Q: What does N12-SX give for the (11-20) surface of KIrSe2 (space group R-3m) (5.8 Å film) (remark: doubtful: it includes the strain energy of another functional's geometry)?
A: The specific surface energy is 0.91 J m⁻².

Task: estimate the r2SCAN+rVV10 result for a (010) slab of orthorhombic Pm<sub>2</sub>Se<sub>5</sub> (space group Cmcm, no. 63).
Answer: specific surface energy 0.18 J m⁻²

Q: What does SG4 give for the (110) surface of ZrNb3C2N2 (space group P4/mmm) (11.1 Å film) (remark: doubtful: it includes the strain energy of another functional's geometry)?
A: The specific surface energy is 1.58 J m⁻².

Task: estimate the r2SCAN+rVV10 result for the (110) surface of Cd2Sn2Sb3As (space group C2).
Answer: specific surface energy 0.61 J m⁻²